Computed values

rhombohedral Y2Cu3Si (space group R-3m) | r2SCAN | unit cell volume (hexagonal axes, 18 atoms): 300.7 Å³ | volume per atom: 16.71 Å³
monoclinic SnRuS (space group P2_1/c) | PBE | unit cell volume (12 atoms): 231.2 Å³
rhombohedral CuZrO3 (space group R3) | SevenNet-0 (machine-learned potential) (remark: not the ground state) | unit cell volume (hexagonal axes): 354.7 Å³ | number of formula units Z: 6
monoclinic InGa5P3As3 (space group Cm) | PET-OMat-S (machine-learned potential) | unit cell volume (Z = 2): 557.1 Å³
tetragonal LiIrSb (space group P4/nmm) | r2SCAN | volume of the unit cell: 110.5 Å³ | number of formula units Z: 2
cubic ordered Zn0.75Hg0.25Se (space group P-43m) | revPBE+D3 | unit cell volume: 189.8 Å³ | number of atoms in the cell: 8
monoclinic Na3Ce2CdS6 (space group C2/m) | r2SCAN | cell volume V (24 atoms): 558.2 Å³ | volume per atom: 23.26 Å³
MgAl2O4 spinel (space group Fd-3m) | PET-OMat-S (machine-learned potential) | cell volume: 545.7 Å³ | number of formula units Z: 8
trigonal ScGaWO6 (space group P-31c) | r²SCAN+D3(BJ)-ATM | unit cell volume: 193.3 Å³ | number of atoms in the cell: 18 | volume per atom: 10.74 Å³
rhombohedral CdNiFe4O8 (space group R3m) | r²SCAN+U | volume of the unit cell (hexagonal axes): 470.4 Å³ | number of atoms in the cell: 42 | volume per atom: 11.20 Å³
HInO2 (space group Pa-3) | PET-OMat-S (machine-learned potential) | cell volume (Z = 4): 156.9 Å³ | volume per atom: 9.804 Å³
Y2Co2Ga (space group P4/mbm) | PET-OMat-S (machine-learned potential) | volume of the unit cell: 185.4 Å³ | number of atoms in the cell: 10
Cs5Co2Fe2O9 (space group P1) | r²SCAN+rVV10 | unit cell volume (18 atoms): 339.5 Å³
orthorhombic W5Mo3TcSb (space group Cmcm) | r²SCAN+rVV10 | unit cell volume (40 atoms): 666.0 Å³
LaBAs2 (space group I-42d) | r2SCAN | cell volume: 324.8 Å³ | number of atoms in the cell: 16
rhombohedral MnCr2HfS6 (space group R3) | r2SCAN | volume of the unit cell (hexagonal axes, Z = 3): 557.4 Å³ | volume per atom: 18.58 Å³
Nb (space group Im-3m) | WC | unit cell volume (2 atoms): 35.03 Å³
InBr3 (space group C2/m) | PBE+D3 | volume of the conventional unit cell (Z = 4): 504.5 Å³
cubic Ag3VO4 (space group P-43n) | r²SCAN+U | volume of the conventional unit cell (16 atoms): 227.4 Å³
Ca2N (space group R-3m) | PBE+D3(BJ) | cell volume (hexagonal axes): 207.2 Å³ | number of atoms in the cell: 9 | volume per atom: 23.02 Å³
trigonal Ag2RhO2 (space group P-3m1) | r2SCAN | volume of the unit cell: 69.15 Å³ | number of atoms in the cell: 5 | volume per atom: 13.83 Å³
CsHS3 (space group P21) | PET-OMat-S (machine-learned potential) | unit cell volume: 303.4 Å³ | number of atoms in the cell: 10 | volume per atom: 30.34 Å³
trigonal TiO2 (space group P3_121) | rigid-ion Morse (force field) | volume of the unit cell (9 atoms): 172.7 Å³
monoclinic Cu8Li3Zn3 (space group C2/m) | r2SCAN | volume of the conventional unit cell: 336.7 Å³ | number of atoms in the cell: 28
tetragonal Hf2NbN3 (space group I4/mmm) | PBEsol | cell volume (12 atoms): 133.4 Å³ | volume per atom: 11.12 Å³
orthorhombic ReRhPt (space group Pnma) | r2SCAN | cell volume (12 atoms): 172.4 Å³ | volume per atom: 14.37 Å³
cubic LaAg (space group Pm-3m) | PET-OMAD-S (machine-learned potential) | conventional cell volume (Z = 1): 53.40 Å³
chalcostibite CuSbS2 | HSE06 | unit-cell volume (16 atoms): 336.7 Å³
monoclinic TaPO (space group P2_1/c) | SevenNet-0 (machine-learned potential) | volume of the conventional unit cell: 173.8 Å³ | number of atoms in the cell: 12 | volume per atom: 14.48 Å³
CuScS2 (space group I-42d) | PBEsol | unit cell volume (Z = 4): 324.8 Å³
θ-TaN | r2SCAN | volume of the conventional unit cell (2 atoms): 21.54 Å³
rhombohedral In4Te3 (space group R-3m) | r2SCAN | cell volume V (hexagonal axes): 644.6 Å³ | number of formula units Z: 3 | volume per atom: 30.70 Å³